PbSnSeTe (P4mm), -1.5% uniaxial strain along [001] | PET-MAD-S 1.6 (machine-learned potential) | strain-induced change in total energy: 3.639 meV/atom | uniaxial normal stress (compression negative): -0.664 GPa
BaSr<sub>2</sub>ZnSi<sub>2</sub>O<sub>8</sub> (P-3m1), -1.5% isotropic strain within the (11-20) plane | rigid-ion Morse (force field) | strain-induced change in total energy: 3.909 meV/atom | average in-plane stress (σ<sub>xx</sub> + σ<sub>yy</sub>)/2 (tensile > 0): -3.224 GPa
ZrAuIn (F-43m), -2.25% biaxial strain in (111), no Poisson relaxation | vdW-DF3-opt2 | strain-induced change in total energy: 20.63 meV/atom | average in-plane stress (σ<sub>xx</sub> + σ<sub>yy</sub>)/2 (tensile > 0): -6.781 GPa
BaCu2GeSe4 (I222), +1.5% biaxial strain in the (001) plane, other dimensions held | PET-MAD-S 1.6+D3(BJ) (machine-learned potential) | strain-induced change in total energy: 3.254 meV/atom | average in-plane stress (σ<sub>xx</sub> + σ<sub>yy</sub>)/2 (tensile > 0): 1.330 GPa
ordered SbScSe<sub>1.5</sub>Te<sub>1.5</sub> (R3m), -1.5% isotropic strain within the (0001) plane | r2SCAN+D3(BJ) | strain-induced change in total energy: 4.111 meV/atom | average in-plane stress (σ<sub>xx</sub> + σ<sub>yy</sub>)/2 (tensile > 0): -1.564 GPa
Ga<sub>6</sub>AlAsSb<sub>6</sub> (R3m), -1% isotropic strain within the (0001) plane | PET-OMAD-S (machine-learned potential) | strain-induced change in total energy: 1.889 meV/atom | average in-plane stress (σ<sub>xx</sub> + σ<sub>yy</sub>)/2 (tensile > 0): -1.120 GPa
Mg2STe (R3m), +4.5% biaxial strain in the (0001) plane, other dimensions held | LAK | strain-induced change in total energy: 34.75 meV/atom | average in-plane stress (σ<sub>xx</sub> + σ<sub>yy</sub>)/2 (tensile > 0): 3.971 GPa
AgSc<sub>2</sub>AsSe<sub>2</sub> (I-4m2), uniaxial [100] strain of +2% | optB86b-vdW | strain-induced change in total energy: 0.710 meV/atom | uniaxial normal stress (compression negative): 0.397 GPa